Simulation summary

Formula & Symmetry & Functional & Result \\
\hline
monoclinic Sr8RhZn2 intermetallic & C2/m & r2SCAN+rVV10 & nearest neighbours (Zn–Zn) 2.67 Å; nearest neighbours (Sr–Rh) 2.89 Å; nearest neighbours (Sr–Zn) 3.20 Å \\
Li5MnBr8 & Cmmm & r2SCAN+U & nearest neighbours (Mn–Br) 2.51 Å; nearest neighbours (Li–Br) 2.66 Å \\
C12H6Br4 & C2/c & r2SCAN+rVV10 & nearest neighbours (C–H) 1.08 Å; nearest neighbours (C–C) 1.38 Å; nearest neighbours (C–Br) 1.90 Å \\
Sr2P3 & P21/c & r2SCAN+rVV10 & nearest neighbours (P–P) 2.24 Å; nearest neighbours (Sr–P) 2.98 Å \\
orthorhombic Ti6Co2Pd intermetallic & Immm & r2SCAN & nearest neighbours (Ti–Co) 2.34 Å; nearest neighbours (Ti–Pd) 2.64 Å \\
orthorhombic SnCl4·2H2O & Pbcn & r2SCAN+rVV10 & nearest neighbours (O–H) 0.98 Å; nearest neighbours (H–Cl) 2.16 Å; nearest neighbours (Sn–O) 2.17 Å; nearest neighbours (Sn–Cl) 2.35 Å \\
NiAuSe2 & P21/m & r2SCAN & nearest neighbours (Ni–Se) 2.42 Å; nearest neighbours (Au–Se) 2.43 Å \\
orthorhombic NbMnRh2 intermetallic & Pmmn & r2SCAN & nearest neighbours (Mn–Rh) 2.67 Å; nearest neighbours (Nb–Rh) 2.70 Å \\
SrPt2Au3 & P6/mmm & r2SCAN & nearest neighbours (Pt–Au) 2.76 Å; nearest neighbours (Sr–Pt) 3.23 Å \\
SrPb2(BO3)2 & P-3 & r2SCAN+rVV10 & nearest neighbours (B–O) 1.38 Å; nearest neighbours (Pb–O) 2.20 Å; nearest neighbours (Sr–O) 2.50 Å \\
Ba3SnBr2 & Immm & r2SCAN+rVV10 & nearest neighbours (Ba–Sn) 3.39 Å; nearest neighbours (Ba–Br) 3.41 Å \\
Suzuki-type Li6MgCl8 & Fm-3m & r2SCAN & nearest neighbours (Mg–Cl) 2.49 Å; nearest neighbours (Li–Cl) 2.57 Å \\